According to r2SCAN, orthorhombic TaNb₃C₂N₂ in Pmm2 has a cell volume of 89.37 Å³, a number of formula units Z of 1 and a volume per atom of 11.17 Å³. According to r2SCAN, triclinic Mn₃FeGe₃ in P-1 has a unit cell volume of 200.1 Å³ and a number of atoms in the cell of 14. At the r2SCAN+U level, orthorhombic SrSmFeO₄ in Aem2 shows a volume of the unit cell (Z = 4) of 369.6 Å³ and a volume per atom of 13.20 Å³. At the rVV10 level, C10Br8 in P21/c shows a cell volume V of 754.3 Å³ and a number of atoms in the cell of 36. At the LDA level, MgO in Fm-3m shows a volume of the conventional unit cell (Z = 4) of 73.33 Å³. At the PBE level, HfSiN2 in P-6m2 shows a volume of the conventional unit cell (Z = 1) of 40.56 Å³. According to r2SCAN, Ga in Cmce has a unit cell volume of 155.0 Å³ and a number of atoms in the cell of 8. At the r2SCAN level, orthorhombic MgIn₂SnN₄ in Pmn2₁ shows a unit cell volume of 236.0 Å³ and a number of formula units Z of 2.